Calculated properties

formula  space group  theory  result
YCd2NpO6  R3  r²SCAN+U  sizes of spin moments (with spin-orbit coupling, Np) 1.75 μB; net spin moment (with spin-orbit coupling) 1.91 μB per formula unit
CuTa2S6  C2/m  r²SCAN+rVV10  sizes of spin moments (with spin-orbit coupling, Cu) 0.17 μB
CsAgUTe3  Cmcm  r²SCAN+rVV10  sizes of spin moments (with spin-orbit coupling, U) 2.05 μB
InUCl6  R-3  r²SCAN+U  sizes of spin moments (with spin-orbit coupling, U) 1.04 μB
Tl3PbMn2Cl9  P-3m1  r²SCAN+U+rVV10  sizes of spin moments (with spin-orbit coupling, Mn) 4.41 μB
IrVI6  P-31m  r²SCAN+U+rVV10  sizes of spin moments (with spin-orbit coupling, V) 2.00 μB
EuAsO2I  P2_1/m  r2SCAN  sizes of spin moments (with spin-orbit coupling, Eu) 6.70 μB; net spin moment (with spin-orbit coupling) 6.98 μB per formula unit
Y8BiSb5  I-4  r²SCAN+rVV10  sizes of spin moments (with spin-orbit coupling, Y) 0.30 μB; net spin moment (with spin-orbit coupling) 5.16 μB per formula unit
SrMnPtO6  P312  r2SCAN  sizes of spin moments (with spin-orbit coupling, Mn) 2.28 μB; sizes of spin moments (with spin-orbit coupling, Pt) 0.45 μB
Zr2V2SnSi  P4mm  r2SCAN  sizes of spin moments (with spin-orbit coupling, V) 1.19 μB
Ni2SbO3  P-1  r²SCAN+U  sizes of spin moments (with spin-orbit coupling, Ni) 1.62 μB
Na3OsBr8  C222  r²SCAN+rVV10  sizes of spin moments (with spin-orbit coupling, Os) 1.53 μB; net spin moment (with spin-orbit coupling) 0.14 μB per formula unit
AgCrIO6  P-31c  r2SCAN  sizes of spin moments (with spin-orbit coupling, Ag) 0.25 μB; sizes of spin moments (with spin-orbit coupling, Cr) 1.99 μB; net spin moment (with spin-orbit coupling) 2.01 μB per formula unit
hexagonal MnPtGa  P6_3/mmc  r2SCAN  sizes of spin moments (with spin-orbit coupling, Mn) 4.05 μB; net spin moment (with spin-orbit coupling) 4.11 μB per formula unit
Rb3BiNp2O9  P-3m1  r²SCAN+U  sizes of spin moments (with spin-orbit coupling, Np) 1.03 μB
Hf2Fe  I4/mcm  r2SCAN  sizes of spin moments (with spin-orbit coupling, Fe) 1.07 μB
CePtGa  Pnma  r2SCAN  sizes of spin moments (with spin-orbit coupling, Ce) 0.87 μB; net spin moment (with spin-orbit coupling) 1.01 μB per formula unit
double perovskite Sr2CuIrO6  -  r²SCAN+U  sizes of spin moments (with spin-orbit coupling, Cu) 0.69 μB; sizes of spin moments (with spin-orbit coupling, Ir) 1.05 μB
GaUI4  C2/m  r²SCAN+rVV10  sizes of spin moments (with spin-orbit coupling, U) 2.71 μB; net spin moment (with spin-orbit coupling) 2.90 μB per formula unit
CsCuAm2Se4  Cmcm  r²SCAN+rVV10  sizes of spin moments (with spin-orbit coupling, Cu) 0.14 μB; sizes of spin moments (with spin-orbit coupling, Am) 5.85 μB; net spin moment (with spin-orbit coupling) 11.72 μB per formula unit
NaOsAsO6  C2  r2SCAN  sizes of spin moments (with spin-orbit coupling, Os) 0.68 μB
neptunocene (C16H16Np)  -  r²SCAN+rVV10  sizes of spin moments (with spin-orbit coupling, Np) 2.87 μB; net spin moment (with spin-orbit coupling) 2.88 μB per formula unit
Fr2NbNiS4  Fddd  r²SCAN+rVV10  sizes of spin moments (with spin-orbit coupling, Ni) 0.82 μB
BiCu6O8  Fm-3m  r²SCAN+U  sizes of spin moments (with spin-orbit coupling, Cu) 0.62 μB; sizes of spin moments (with spin-orbit coupling, O) 0.15 μB
Tl2PuSe3  P2_1/m  r²SCAN+rVV10  sizes of spin moments (with spin-orbit coupling, Pu) 3.98 μB
CaBeOsO5  C2/c  r2SCAN  sizes of spin moments (with spin-orbit coupling, Os) 0.73 μB
SrCuIrO6  C2  r2SCAN  sizes of spin moments (with spin-orbit coupling, Ir) 0.52 μB
NpH2Br  R-3m  r²SCAN+rVV10  sizes of spin moments (with spin-orbit coupling, Np) 3.08 μB
Am2ClF6  C2/m  r2SCAN  sizes of spin moments (with spin-orbit coupling, Am) 4.87 μB; net spin moment (with spin-orbit coupling) 10.67 μB per formula unit
Na6TlBr8  Fm-3m  r²SCAN+rVV10  sizes of spin moments (with spin-orbit coupling, Tl) 0.22 μB
RbNiUSe3  Cmcm  r²SCAN+rVV10  sizes of spin moments (with spin-orbit coupling, Ni) 0.78 μB; sizes of spin moments (with spin-orbit coupling, U) 1.78 μB; net spin moment (with spin-orbit coupling) 0.91 μB per formula unit
Pu2Rh3Si  R-3m  r2SCAN  sizes of spin moments (with spin-orbit coupling, Pu) 4.22 μB